Formula  Space group  Theory  Result
Ba5Rh2Zn5  C2/m  r²SCAN  plasma frequency ω<sub>p</sub> 2.69 eV; rms Fermi velocity ⟨v_F²⟩^(1/2) 3.91 ×10⁵ m/s; product of resistivity and mean free path 28.9 ×10⁻¹⁶ Ω m²; min. plasma freq. 1.93 eV; Drude plasma energy (maximum over directions) 3.23 eV; electrical resistivity times electron mean free path (ρ·λ) for transport along the best axis 21.8 ×10⁻¹⁶ Ω m²
La2Mg3Ag4  Cmce  r²SCAN  plasma frequency ω<sub>p</sub> 2.71 eV; rms Fermi velocity ⟨v_F²⟩^(1/2) 3.01 ×10⁵ m/s; product of resistivity and mean free path 22.2 ×10⁻¹⁶ Ω m²; min. plasma freq. 2.46 eV; Drude plasma energy (maximum over directions) 2.89 eV; electrical resistivity times electron mean free path (ρ·λ) for transport along the best axis 19.8 ×10⁻¹⁶ Ω m²
Ga<sub>2</sub>Pt<sub>2</sub>ThLi  P-3m1, #164  r²SCAN  plasma frequency ω<sub>p</sub> 4.51 eV; rms Fermi velocity ⟨v_F²⟩^(1/2) 5.24 ×10⁵ m/s; product of resistivity and mean free path 14.1 ×10⁻¹⁶ Ω m²; min. plasma freq. 3.71 eV; Drude plasma energy (maximum over directions) 4.87 eV; electrical resistivity times electron mean free path (ρ·λ) for transport along the best axis 12.6 ×10⁻¹⁶ Ω m²
ordered ScMg<sub>0.5</sub>Zn<sub>1.5</sub>  P-3m1, #164  r²SCAN  plasma frequency ω<sub>p</sub> 3.48 eV; rms Fermi velocity ⟨v_F²⟩^(1/2) 3.89 ×10⁵ m/s; product of resistivity and mean free path 17.3 ×10⁻¹⁶ Ω m²; min. plasma freq. 3.46 eV; Drude plasma energy (maximum over directions) 3.52 eV; electrical resistivity times electron mean free path (ρ·λ) for transport along the best axis 17.0 ×10⁻¹⁶ Ω m²
Ra2ScIrO6  Fm-3m  r²SCAN  plasma frequency ω<sub>p</sub> 1.67 eV; rms Fermi velocity ⟨v_F²⟩^(1/2) 2.21 ×10⁵ m/s; product of resistivity and mean free path 43.3 ×10⁻¹⁶ Ω m²; transport spin polarisation -100 %
In<sub>2</sub>Cu<sub>4</sub>MnTi  P4/mmm, #123  r²SCAN  plasma frequency ω<sub>p</sub> 4.19 eV; rms Fermi velocity ⟨v_F²⟩^(1/2) 4.99 ×10⁵ m/s; product of resistivity and mean free path 15.5 ×10⁻¹⁶ Ω m²; min. plasma freq. 4.03 eV; Drude plasma energy (maximum over directions) 4.50 eV; electrical resistivity times electron mean free path (ρ·λ) for transport along the best axis 12.7 ×10⁻¹⁶ Ω m²
CaCo<sub>2</sub>O<sub>10</sub>P<sub>2</sub>  Fddd, #70  r²SCAN+U  plasma frequency ω<sub>p</sub> 1.68 eV; rms Fermi velocity ⟨v_F²⟩^(1/2) 2.38 ×10⁵ m/s; product of resistivity and mean free path 47.8 ×10⁻¹⁶ Ω m²; min. plasma freq. 0.81 eV; Drude plasma energy (maximum over directions) 2.16 eV; electrical resistivity times electron mean free path (ρ·λ) for transport along the best axis 35.3 ×10⁻¹⁶ Ω m²
Sc5MgAl6  Immm  r²SCAN  plasma frequency ω<sub>p</sub> 2.83 eV; rms Fermi velocity ⟨v_F²⟩^(1/2) 3.72 ×10⁵ m/s; product of resistivity and mean free path 26.3 ×10⁻¹⁶ Ω m²; min. plasma freq. 2.43 eV; Drude plasma energy (maximum over directions) 3.18 eV; electrical resistivity times electron mean free path (ρ·λ) for transport along the best axis 20.7 ×10⁻¹⁶ Ω m²
FeRuIr2  I4/mmm  r²SCAN  plasma frequency ω<sub>p</sub> 3.44 eV; rms Fermi velocity ⟨v_F²⟩^(1/2) 2.66 ×10⁵ m/s; product of resistivity and mean free path 12.3 ×10⁻¹⁶ Ω m²; min. plasma freq. 3.18 eV; Drude plasma energy (maximum over directions) 3.56 eV; electrical resistivity times electron mean free path (ρ·λ) for transport along the best axis 11.8 ×10⁻¹⁶ Ω m²
Ga<sub>2</sub>Eu<sub>3</sub>P<sub>4</sub>  C2/c, #15  r²SCAN  plasma frequency ω<sub>p</sub> 0.31 eV; rms Fermi velocity ⟨v_F²⟩^(1/2) 1.52 ×10⁵ m/s; product of resistivity and mean free path 862 ×10⁻¹⁶ Ω m²; min. plasma freq. 0.25 eV; Drude plasma energy (maximum over directions) 0.33 eV; electrical resistivity times electron mean free path (ρ·λ) for transport along the best axis 761 ×10⁻¹⁶ Ω m²
FeLa<sub>4</sub>Cl<sub>5</sub>  C2/m, #12  r²SCAN+rVV10  plasma frequency ω<sub>p</sub> 0.98 eV; rms Fermi velocity ⟨v_F²⟩^(1/2) 2.69 ×10⁵ m/s; product of resistivity and mean free path 143 ×10⁻¹⁶ Ω m²; min. plasma freq. 0.66 eV; Drude plasma energy (maximum over directions) 1.13 eV; electrical resistivity times electron mean free path (ρ·λ) for transport along the best axis 112 ×10⁻¹⁶ Ω m²
In<sub>6</sub>Mg<sub>7</sub>  R-3m, #166  r²SCAN  plasma frequency ω<sub>p</sub> 6.62 eV; rms Fermi velocity ⟨v_F²⟩^(1/2) 9.71 ×10⁵ m/s; product of resistivity and mean free path 11.6 ×10⁻¹⁶ Ω m²; min. plasma freq. 6.45 eV; Drude plasma energy (maximum over directions) 6.97 eV; electrical resistivity times electron mean free path (ρ·λ) for transport along the best axis 10.8 ×10⁻¹⁶ Ω m²
RhAgO<sub>3</sub>  Pmma, #51  r²SCAN  plasma frequency ω<sub>p</sub> 2.36 eV; rms Fermi velocity ⟨v_F²⟩^(1/2) 2.10 ×10⁵ m/s; product of resistivity and mean free path 20.8 ×10⁻¹⁶ Ω m²; min. plasma freq. 1.37 eV; Drude plasma energy (maximum over directions) 3.47 eV; electrical resistivity times electron mean free path (ρ·λ) for transport along the best axis 10.6 ×10⁻¹⁶ Ω m²
Pd<sub>3</sub>IrSr<sub>2</sub>Sb<sub>4</sub>  P-4m2, #115  r²SCAN  plasma frequency ω<sub>p</sub> 3.88 eV; rms Fermi velocity ⟨v_F²⟩^(1/2) 5.04 ×10⁵ m/s; product of resistivity and mean free path 18.0 ×10⁻¹⁶ Ω m²; min. plasma freq. 1.53 eV; Drude plasma energy (maximum over directions) 4.63 eV; electrical resistivity times electron mean free path (ρ·λ) for transport along the best axis 12.7 ×10⁻¹⁶ Ω m²
Sc<sub>8</sub>P<sub>3</sub>OS<sub>3</sub>  R-3m, #166  r²SCAN  plasma frequency ω<sub>p</sub> 2.75 eV; rms Fermi velocity ⟨v_F²⟩^(1/2) 3.66 ×10⁵ m/s; product of resistivity and mean free path 26.5 ×10⁻¹⁶ Ω m²; min. plasma freq. 2.49 eV; Drude plasma energy (maximum over directions) 2.87 eV; electrical resistivity times electron mean free path (ρ·λ) for transport along the best axis 24.4 ×10⁻¹⁶ Ω m²
YZrRhIr  P4mm  r²SCAN  plasma frequency ω<sub>p</sub> 5.13 eV; rms Fermi velocity ⟨v_F²⟩^(1/2) 5.17 ×10⁵ m/s; product of resistivity and mean free path 10.3 ×10⁻¹⁶ Ω m²; min. plasma freq. 4.81 eV; Drude plasma energy (maximum over directions) 5.73 eV; electrical resistivity times electron mean free path (ρ·λ) for transport along the best axis 9.26 ×10⁻¹⁶ Ω m²
RuNi<sub>6</sub>V<sub>2</sub>  C2/m, #12  r²SCAN  plasma frequency ω<sub>p</sub> 3.00 eV; rms Fermi velocity ⟨v_F²⟩^(1/2) 2.03 ×10⁵ m/s; product of resistivity and mean free path 12.6 ×10⁻¹⁶ Ω m²; min. plasma freq. 2.82 eV; Drude plasma energy (maximum over directions) 3.20 eV; electrical resistivity times electron mean free path (ρ·λ) for transport along the best axis 11.9 ×10⁻¹⁶ Ω m²
InZnAg<sub>2</sub>Ca  Imm2, #44  r²SCAN  plasma frequency ω<sub>p</sub> 5.99 eV; rms Fermi velocity ⟨v_F²⟩^(1/2) 8.75 ×10⁵ m/s; product of resistivity and mean free path 12.6 ×10⁻¹⁶ Ω m²; min. plasma freq. 5.86 eV; Drude plasma energy (maximum over directions) 6.17 eV; electrical resistivity times electron mean free path (ρ·λ) for transport along the best axis 11.7 ×10⁻¹⁶ Ω m²
Ag<sub>2</sub>Sr<sub>3</sub>Ba<sub>2</sub>  C2/m, #12  r²SCAN  plasma frequency ω<sub>p</sub> 1.89 eV; rms Fermi velocity ⟨v_F²⟩^(1/2) 2.79 ×10⁵ m/s; product of resistivity and mean free path 42.0 ×10⁻¹⁶ Ω m²; min. plasma freq. 1.78 eV; Drude plasma energy (maximum over directions) 1.95 eV; electrical resistivity times electron mean free path (ρ·λ) for transport along the best axis 39.8 ×10⁻¹⁶ Ω m²
Al<sub>16</sub>Pd<sub>9</sub>La<sub>2</sub>  Immm, #71  r²SCAN  plasma frequency ω<sub>p</sub> 4.22 eV; rms Fermi velocity ⟨v_F²⟩^(1/2) 6.76 ×10⁵ m/s; product of resistivity and mean free path 19.5 ×10⁻¹⁶ Ω m²; min. plasma freq. 2.55 eV; Drude plasma energy (maximum over directions) 5.91 eV; electrical resistivity times electron mean free path (ρ·λ) for transport along the best axis 10.4 ×10⁻¹⁶ Ω m²
Ru<sub>3</sub>CoZr<sub>4</sub>  P4/mmm, #123  r²SCAN  plasma frequency ω<sub>p</sub> 3.97 eV; rms Fermi velocity ⟨v_F²⟩^(1/2) 5.09 ×10⁵ m/s; product of resistivity and mean free path 17.9 ×10⁻¹⁶ Ω m²; min. plasma freq. 3.16 eV; Drude plasma energy (maximum over directions) 4.32 eV; electrical resistivity times electron mean free path (ρ·λ) for transport along the best axis 15.7 ×10⁻¹⁶ Ω m²
Au<sub>5</sub>AgCu<sub>6</sub>  Cmmm, #65  r²SCAN  plasma frequency ω<sub>p</sub> 7.72 eV; rms Fermi velocity ⟨v_F²⟩^(1/2) 11.0 ×10⁵ m/s; product of resistivity and mean free path 9.55 ×10⁻¹⁶ Ω m²; min. plasma freq. 7.67 eV; Drude plasma energy (maximum over directions) 7.81 eV; electrical resistivity times electron mean free path (ρ·λ) for transport along the best axis 9.30 ×10⁻¹⁶ Ω m²
Zn<sub>2</sub>AgPd  P4/mmm, #123  r²SCAN  plasma frequency ω<sub>p</sub> 8.38 eV; rms Fermi velocity ⟨v_F²⟩^(1/2) 11.3 ×10⁵ m/s; product of resistivity and mean free path 8.18 ×10⁻¹⁶ Ω m²; min. plasma freq. 8.20 eV; Drude plasma energy (maximum over directions) 8.71 eV; electrical resistivity times electron mean free path (ρ·λ) for transport along the best axis 8.09 ×10⁻¹⁶ Ω m²
ZnCu<sub>2</sub>Hf  P6<sub>3</sub>/mmc, #194  r²SCAN  plasma frequency ω<sub>p</sub> 4.36 eV; rms Fermi velocity ⟨v_F²⟩^(1/2) 4.84 ×10⁵ m/s; product of resistivity and mean free path 13.1 ×10⁻¹⁶ Ω m²; min. plasma freq. 3.17 eV; Drude plasma energy (maximum over directions) 4.84 eV; electrical resistivity times electron mean free path (ρ·λ) for transport along the best axis 10.8 ×10⁻¹⁶ Ω m²